Calculated properties

1. half-Heusler TiCoSn: BLYP conventional cell volume 219.7 Å³, number of atoms in the cell 12
2. Si2B2O7 [P21/c]: r2SCAN conventional cell volume 323.8 Å³, number of formula units Z 4
3. VRu2Si [Fm-3m]: MS-B86bl (remark: not the ground state) conventional cell volume (Z = 4) 205.8 Å³
4. AgAlO2 [P63/mmc]: PBEsol conventional cell volume (8 atoms) 87.62 Å³, volume per atom 10.95 Å³
5. NaLiBi2O6 [R3]: PBEsol conventional cell volume (hexagonal axes) 378.2 Å³, number of formula units Z 3
6. CaF2 [Fm-3m]: rev-vdW-DF2 conventional cell volume 162.5 Å³, number of formula units Z 4
7. Hg4SSe3 [P-4m2]: PET-OMAD-S (machine-learned potential) conventional cell volume 223.3 Å³, number of formula units Z 1, volume per atom 27.92 Å³
8. luzonite-type InGa3N4: PET-OMat-S (machine-learned potential) conventional cell volume 102.2 Å³, number of atoms in the cell 8, volume per atom 12.77 Å³
9. Er2HoMn11C4 [Cmmm]: PBE conventional cell volume 438.8 Å³, number of formula units Z 2, volume per atom 12.19 Å³
10. Mg6VO8 [I4/mmm]: PBE+U conventional cell volume (Z = 2) 306.3 Å³, volume per atom 10.21 Å³
11. Fe2GaTe [P63/mmc]: PBEsol conventional cell volume (24 atoms) 521.5 Å³
12. Na2HgSn [P4/nmm]: r2SCAN conventional cell volume 200.0 Å³, number of atoms in the cell 8
13. Mn4AuSn5 [P4/mmm]: PBEsol conventional cell volume (10 atoms) 177.1 Å³
14. Ca2ZnGe [Fmmm]: SevenNet-l3i5 (machine-learned potential) conventional cell volume 766.4 Å³, number of formula units Z 8, volume per atom 23.95 Å³
15. CsGaSe2-mC64 [C2/c]: r²SCAN+rVV10 conventional cell volume (64 atoms) 2019 Å³
16. Ba2SnZrO6 [P4/mmm]: PBE conventional cell volume (Z = 1) 151.7 Å³
17. TbSH [P4/nmm]: PBEsol+U conventional cell volume 90.01 Å³, number of atoms in the cell 6
18. ScTiFeSi2 [C2/m]: r2SCAN conventional cell volume 302.0 Å³, number of formula units Z 4, volume per atom 15.10 Å³
19. FeCo5Ga2 [P4/mmm]: r2SCAN conventional cell volume 92.00 Å³, number of atoms in the cell 8
20. K2Ca2AsP [P4mm]: MACE-MPA-0 (machine-learned potential) conventional cell volume 191.4 Å³, number of formula units Z 1
21. FePTe [P21/c]: PBEsol conventional cell volume (12 atoms) 193.4 Å³
22. USbSe4 [C2/m]: r2SCAN conventional cell volume (12 atoms) 372.4 Å³
23. Ta2MoS8 [Pban]: rev-vdW-DF2 conventional cell volume 531.7 Å³, number of formula units Z 2
24. Co4HfTiGe4 [Cmmm]: PBEsol conventional cell volume 275.8 Å³, number of formula units Z 2
25. LiIrF4 [P21/c]: r²SCAN+rVV10 conventional cell volume (Z = 2) 131.2 Å³
26. FeRu [P4/mmm]: RPBE (remark: doubtful) conventional cell volume 24.78 Å³, number of atoms in the cell 2
27. Ag3AuSn2Ti2Te8 [C2]: r²SCAN+D3(BJ) conventional cell volume 1040 Å³, number of formula units Z 2, volume per atom 32.51 Å³
28. Ag2MgSiSe2S2 [C2]: r2SCAN conventional cell volume 373.0 Å³, number of atoms in the cell 16, volume per atom 23.31 Å³
29. Gd2CuGa3 [P63/mmc]: PBE+U conventional cell volume 234.5 Å³, number of atoms in the cell 12
30. V2H [C2/m]: HSE06 conventional cell volume (6 atoms) 56.00 Å³
31. NbWMo2Ge4Si4 [P1]: AM05 conventional cell volume (12 atoms) 171.4 Å³, volume per atom 14.29 Å³
32. Mg2Pt3Si [R-3m]: r2SCAN conventional cell volume (hexagonal axes) 288.2 Å³, number of atoms in the cell 18